- BaCuAgSb2 in P4/nmm, No. 129: r2SCAN+rVV10 D(EF) with spin-orbit interaction 0.34 per eV per atom
- HfTa2N in P4/nmm, No. 129: r2SCAN D(EF) with spin-orbit interaction 0.57 per eV per atom, cohesive energy including spin-orbit coupling 7.37 eV per atom
- MnZnSb in P21/m: r2SCAN D(EF) with spin-orbit interaction 0.40 per eV per atom
- V2TeSe3 in P-6m2, No. 187: r2SCAN+rVV10 D(EF) with spin-orbit interaction 0.11 per eV per atom
- Ba2Bi in I4/mmm, No. 139: r2SCAN+rVV10 D(EF) with spin-orbit interaction 0.41 per eV per atom
- Tl3AgMn2Br9 in P-3m1, No. 164: r2SCAN+U+rVV10 D(EF) with spin-orbit interaction 0.12 per eV per atom
- HfZrSb in Pnma, No. 62: r2SCAN D(EF) with spin-orbit interaction 0.75 per eV per atom
- Eu2Au3In4 in P-62m, No. 189: r2SCAN D(EF) with spin-orbit interaction 0.74 per eV per atom
- PtIn2Bi2Se2 in C2/m, No. 12: r2SCAN+rVV10 D(EF) with spin-orbit interaction 0.42 per eV per atom
- La3Mg3PdPt2 in P-62m: r2SCAN D(EF) with spin-orbit interaction 0.76 per eV per atom
- Ba2NiPt3Sn4 in P-4m2, No. 115: r2SCAN D(EF) with spin-orbit interaction 0.53 per eV per atom
- FeRhPtGa in I-4m2, No. 119: r2SCAN D(EF) with spin-orbit interaction 0.24 per eV per atom